Calculations on rhombohedral SnSb3 [R3m, #160] with r2SCAN+rVV10 yield a ρ_calc of 6.79 g/cc, a signed distance to the hull of all other phases (positive above) of 29 meV/atom, a cohesive energy Ec of 2.94 eV/atom and an electronic density of states at the Fermi level N(EF) of 0.47 per eV per atom. Calculations on amorphous Al0.68Si0.32O0.992N0.446 with r2SCAN+rVV10 (remark: a learned potential made the glass) yield a volumetric mass density of 3.039 g/cc, an elastic modulus of 172.819 GPa, a mean number of nearest neighbours around a cation of 4.283, a mean bond length of 1.794 Å and a ΔE_form of -2.491 eV/atom. Calculations on amorphous Si23Se77 with r2SCAN+rVV10 (remark: a learned potential made the glass) yield a density d of 3.57 g/cc. With r2SCAN, we obtain for orthorhombic Cu2GeSeS2 [Cmc21, #36] a ρ_calc of 4.91 g/cc, a signed distance to the hull of all other phases (positive above) of 16 meV/atom and a cohesive energy Ec of 3.72 eV/atom. With r2SCAN, we obtain for monoclinic FeZrSbO6 [P21/c, #14] a ρ_calc of 5.96 g/cc, a signed distance to the hull of all other phases (positive above) of 20 meV/atom and a cohesive energy Ec of 5.63 eV/atom. With r2SCAN+rVV10, we obtain for amorphous (In2O3)0.66(Al2O3)0.34 (remark: a learned potential made the glass) a density d of 5.74 g/cc. With r2SCAN, we obtain for hexagonal LiTiW3Si8N16 [P-6m2, #187] a ρ_calc of 5.63 g/cc, a signed distance to the hull of all other phases (positive above) of 75 meV/atom, a cohesive energy Ec of 6.10 eV/atom and an electronic density of states at the Fermi level N(EF) of 0.14 per eV per atom. With r2SCAN+U, we obtain for tetragonal LiNiO2 [I41/amd, #141] a ρ_calc of 4.86 g/cc. Measurements on LiNiO2 (layered, R-3m) find a density of 4.7 g/cm³. With r2SCAN+rVV10, we obtain for In2Se3 [R3m] a ρ_calc of 5.68 g/cc, a signed distance to the hull of all other phases (positive above) of -27 meV/atom and a cohesive energy Ec of 3.36 eV/atom. In the lab, In2Se3 (phase not stated) shows a density of 5.67 g/cm³ (300 K) and a cohesive energy of 3.05 eV per atom (heats of formation). With rVV10, we obtain for V2SSeTe2 [P3m1] a ρ_calc of 5.603 g/cc, a mean NN distance of 2.547 Å, a cell parameter a of 3.539 Å, a unit-cell parameter c of 12.79 Å and a mean V-site bond distance (CN = 6) of 2.603 Å. Calculations on tetragonal Ti4MoCo3 [P4/mmm, #123] with r2SCAN yield a ρ_calc of 6.90 g/cc. Calculations on monoclinic Sm3Co2Ge4 [C2/m, #12] with r2SCAN yield a ρ_calc of 8.04 g/cc, a signed distance to the hull of all other phases (positive above) of 27 meV/atom and an electronic density of states at the Fermi level N(EF) of 0.46 per eV per atom. Calculations on amorphous (Ga2O3)0.653(SiO2)0.347 with r2SCAN+rVV10 (remark: a learned potential made the glass) yield a density d of 4.42 g/cc. Calculations on tetragonal Ta4Si3 [I4/mcm, #140] with r2SCAN yield a ρ_calc of 12.32 g/cc, a signed distance to the hull of all other phases (positive above) of 66 meV/atom, a cohesive energy Ec of 7.11 eV/atom and an electronic density of states at the Fermi level N(EF) of 0.39 per eV per atom. Calculations on hexagonal TiAlAs2 [P63/mmc, #194] with r2SCAN+rVV10 yield a ρ_calc of 5.21 g/cc, a signed distance to the hull of all other phases (positive above) of 363 meV/atom, a cohesive energy Ec of 4.18 eV/atom and an electronic density of states at the Fermi level N(EF) of 0.67 per eV per atom. Calculations on orthorhombic CoIr2 [Immm, #71] with r2SCAN yield a ρ_calc of 18.65 g/cc, a signed distance to the hull of all other phases (positive above) of 47 meV/atom, a cohesive energy Ec of 6.25 eV/atom and an electronic density of states at the Fermi level N(EF) of 1.11 per eV per atom. Calculations on tetragonal Ti4AlGe [I422, #97] with r2SCAN yield a ρ_calc of 4.880 g/cc, a mean NN distance of 2.610 Å, a cell parameter a of 6.274 Å, a unit-cell parameter c of 5.033 Å and a mean Ti-site bond distance (CN = 15) of 3.047 Å. Calculations on amorphous (HfO2)0.83(PbO)0.12(SiO2)0.05 with r2SCAN+rVV10 (remark: a learned potential made the glass) yield a density d of 8.89 g/cc. Calculations on perovskite BaZrS3 [Pnma, #62] with r2SCAN+rVV10 yield a ρ_calc of 4.34 g/cc, a signed distance to the hull of all other phases (positive above) of -32 meV/atom and a cohesive energy Ec of 5.65 eV/atom.